DFT results

formula  symmetry  functional  result
orthorhombic V5Cr6Al  No. 71  r²SCAN  energy above hull (E_hull) 76 meV per atom; atomisation energy per atom 4.01 eV atom⁻¹; density of states at the Fermi energy 0.74 per eV per atom; bare Sommerfeld coefficient 20.9 mJ/(mol K²); density ρ 6.22 g/cm^3
orthorhombic CaMgInSn  No. 47  r²SCAN  energy above hull (E_hull) 103 meV per atom; atomisation energy per atom 2.78 eV atom⁻¹; density of states at the Fermi energy 0.33 per eV per atom; bare Sommerfeld coefficient 3.16 mJ/(mol K²); density ρ 4.94 g/cm^3; E_form (SOC) -0.417 eV atom⁻¹
orthorhombic Ca2IrPdAl4  No. 38  r²SCAN  energy above hull (E_hull) 28 meV per atom; atomisation energy per atom 4.45 eV atom⁻¹; density of states at the Fermi energy 0.43 per eV per atom; bare Sommerfeld coefficient 8.16 mJ/(mol K²); density ρ 5.04 g/cm^3; E_form (SOC) -0.728 eV atom⁻¹
hexagonal MgAlB4  No. 191  r²SCAN  energy above hull (E_hull) 0.0 meV per atom; atomisation energy per atom 5.19 eV atom⁻¹; density of states at the Fermi energy 0.11 per eV per atom; bare Sommerfeld coefficient 1.50 mJ/(mol K²); density ρ 2.94 g/cm^3
tetragonal ZrCu2Ge2  No. 139  r²SCAN  energy above hull (E_hull) 86 meV per atom; atomisation energy per atom 4.57 eV atom⁻¹; density of states at the Fermi energy 0.31 per eV per atom; bare Sommerfeld coefficient 3.70 mJ/(mol K²); density ρ 7.84 g/cm^3
Sc5AgGa2  I4/mcm  r²SCAN  energy above hull (E_hull) 39 meV per atom; atomisation energy per atom 4.02 eV atom⁻¹; density of states at the Fermi energy 0.90 per eV per atom; bare Sommerfeld coefficient 16.96 mJ/(mol K²); density ρ 4.62 g/cm^3
tetragonal Ba2PdBi5  No. 107  r2SCAN+rVV10  energy above hull (E_hull) 112 meV per atom; atomisation energy per atom 3.28 eV atom⁻¹; density of states at the Fermi energy 0.40 per eV per atom; bare Sommerfeld coefficient 7.44 mJ/(mol K²); density ρ 8.68 g/cm^3; E_form (SOC) -0.590 eV atom⁻¹
monoclinic Ba3In7Sn4  No. 12  r²SCAN  energy above hull (E_hull) 56 meV per atom; atomisation energy per atom 3.02 eV atom⁻¹; density of states at the Fermi energy 0.37 per eV per atom; bare Sommerfeld coefficient 12.2 mJ/(mol K²); density ρ 6.44 g/cm^3; E_form (SOC) -0.453 eV atom⁻¹
hexagonal Pd2SnSb  No. 187  r²SCAN  energy above hull (E_hull) 0.0 meV per atom; atomisation energy per atom 3.97 eV atom⁻¹; density of states at the Fermi energy 0.35 per eV per atom; bare Sommerfeld coefficient 3.32 mJ/(mol K²); density ρ 9.27 g/cm^3; E_form (SOC) -0.465 eV atom⁻¹
tetragonal CoNiZn2  No. 123  r²SCAN  energy above hull (E_hull) 45 meV per atom; atomisation energy per atom 3.20 eV atom⁻¹; density of states at the Fermi energy 0.30 per eV per atom; bare Sommerfeld coefficient 2.80 mJ/(mol K²); density ρ 8.68 g/cm^3
UCoB4  Pbam  r²SCAN  energy above hull (E_hull) 0.0 meV per atom; atomisation energy per atom 6.34 eV atom⁻¹; density of states at the Fermi energy 0.36 per eV per atom; bare Sommerfeld coefficient 5.10 mJ/(mol K²); density ρ 9.76 g/cm^3; E_form (SOC) -0.533 eV atom⁻¹
ZrNi5Al2  I4/mmm  r²SCAN  energy above hull (E_hull) 27 meV per atom; atomisation energy per atom 5.05 eV atom⁻¹; density of states at the Fermi energy 0.32 per eV per atom; bare Sommerfeld coefficient 6.00 mJ/(mol K²); density ρ 7.39 g/cm^3